DFT results

We ran LDA on HfTa3Si4 (Pmma) and found that its volume of the unit cell (16 atoms) is 249.8 Å³.

When Pt3Au2Ag (Amm2) is calculated with PET-OMat-S (machine-learned potential), the unit cell volume (Z = 2) is 199.3 Å³.

We ran r2SCAN on monoclinic Sn<sub>4</sub>Ir<sub>2</sub>Ca<sub>3</sub> (C2/m, monoclinic) and found that its unit cell volume (Z = 2) is 449.6 Å³ and its volume per atom is 24.98 Å³.

When tetragonal La<sub>5</sub>BaTe<sub>8</sub> (I-4, tetragonal) is calculated with r2SCAN+rVV10, the conventional cell volume is 929.3 Å³, the number of formula units Z is 2 and the volume per atom is 33.19 Å³.

We ran PBEsol on tetragonal LiNaRb<sub>2</sub>Te<sub>2</sub> (P-4m2, tetragonal) and found that its cell volume is 204.9 Å³ and its number of atoms in the cell is 6.

When PtSbTe (Pmn21) is calculated with AM05, the cell volume V is 146.6 Å³ and the number of atoms in the cell is 6.

When cubic Na<sub>4</sub>HF<sub>3</sub> (Pm-3m, cubic) is calculated with PBE, the unit cell volume (Z = 1) is 106.6 Å³.

We ran r2SCAN on monoclinic Bi<sub>2</sub>Ni<sub>3</sub>S<sub>2</sub> (C2/c, monoclinic) and found that its volume of the unit cell is 504.6 Å³ and its number of formula units Z is 4.

When orthorhombic aluminium orthophosphate (AlPO<sub>4</sub>) (Cmcm, orthorhombic) is calculated with MS1, the unit-cell volume is 234.9 Å³, the number of formula units Z is 4 and the volume per atom is 9.788 Å³.

We ran PBEsol on HgAl2Se2Te2 (C2) and found that its unit cell volume (14 atoms) is 399.9 Å³.

We ran r2SCAN on BaCaRhH5 (Imm2) and found that its volume of the conventional unit cell (16 atoms) is 226.1 Å³ and its volume per atom is 14.13 Å³.

When hexagonal Ni<sub>5</sub>Mn (P-62m, hexagonal) is calculated with HSE06 (remark: doubtful), the unit cell volume (6 atoms) is 70.07 Å³.

We ran r2SCAN+D3(BJ)-ATM on rhombohedral GeBiTe<sub>3</sub> (R-3, rhombohedral) and found that its unit-cell volume (hexagonal axes) is 1027 Å³ and its number of atoms in the cell is 30.

We ran PBEsol on monoclinic AlGa<sub>4</sub>InNP<sub>5</sub> (Cm, monoclinic) and found that its unit cell volume (24 atoms) is 462.5 Å³.

When KNa2 (P63/mmc) is calculated with r2SCAN, the unit cell volume (Z = 4) is 592.2 Å³.

When monoclinic lithium gadolinium double tungstate (LiGdW<sub>2</sub>O<sub>8</sub>) (P2/c, monoclinic) is calculated with r2SCAN, the conventional cell volume (24 atoms) is 296.6 Å³.

We ran r2SCAN on hexagonal cadmium monoxide (CdO) (P6<sub>3</sub>/mmc, hexagonal) and found that its volume of the unit cell is 61.28 Å³ and its number of formula units Z is 2.

When monoclinic lanthanum calcium oxoborate (Ca<sub>4</sub>LaO(BO<sub>3</sub>)<sub>3</sub>) (Cm, monoclinic) is calculated with PBE, the conventional cell volume is 476.3 Å³ and the number of atoms in the cell is 36.

When cubic perovskite potassium magnesium trichloride is calculated with SCAN, the unit cell volume (5 atoms) is 120.5 Å³.

When Na2LiTlI4 (Cmmm) is calculated with LDA, the unit cell volume (16 atoms) is 496.5 Å³ and the volume per atom is 31.03 Å³.

When ST12 germanium is calculated with PET-OMAD-S (machine-learned potential), the unit cell volume is 242.9 Å³ and the number of atoms in the cell is 12.

When trigonal AlIn<sub>2</sub>N<sub>2</sub>P (P3m1, trigonal) is calculated with r2SCAN+SOC, the volume of the unit cell is 201.9 Å³, the number of atoms in the cell is 12 and the volume per atom is 16.83 Å³.

When tetragonal Al<sub>3</sub>P<sub>2</sub>Sb (I-4m2, tetragonal) is calculated with PBE, the unit-cell volume (12 atoms) is 287.5 Å³.

We ran SG4 on orthorhombic nickel trialuminide (NiAl<sub>3</sub>) (Pmmm, orthorhombic) and found that its conventional cell volume (Z = 1) is 55.43 Å³ and its volume per atom is 13.86 Å³.

When triclinic C<sub>15</sub>H<sub>13</sub>ClO<sub>5</sub> (P-1, triclinic) is calculated with r2SCAN+rVV10, the volume of the conventional unit cell (68 atoms) is 655.5 Å³.

We ran BEEF-vdW on orthorhombic BAl<sub>3</sub>P<sub>3</sub>As (Pmm2, orthorhombic) and found that its unit cell volume is 152.5 Å³ and its number of atoms in the cell is 8.

We ran PBEsol on orthorhombic Sn<sub>4</sub>Ca<sub>2</sub>Eu (Immm, orthorhombic) and found that its unit cell volume (Z = 2) is 414.0 Å³.

When trigonal Pb<sub>2</sub>Cu<sub>2</sub>YBa (P-3m1, trigonal) is calculated with vdW-DF-cx, the cell volume is 154.0 Å³ and the number of atoms in the cell is 6.

When orthorhombic AlRuCo<sub>3</sub>Ti<sub>3</sub> (C222<sub>1</sub>, orthorhombic) is calculated with PET-OMat-S (machine-learned potential), the unit cell volume (Z = 4) is 424.8 Å³.

We ran r2SCAN on hexagonal Ni<sub>8</sub>LaSrB<sub>2</sub> (P6/mmm, hexagonal) and found that its conventional cell volume is 153.5 Å³ and its number of formula units Z is 1.

When monoclinic Zn<sub>4</sub>Ni<sub>2</sub>Ca<sub>3</sub> (C2/m, monoclinic) is calculated with r2SCAN, the unit-cell volume (Z = 2) is 356.0 Å³.

When MgK2ZnH2F4 (I4/mmm, No. 139) is calculated with r2SCAN+D4, the unit-cell volume is 257.7 Å³, the number of formula units Z is 2 and the volume per atom is 12.88 Å³.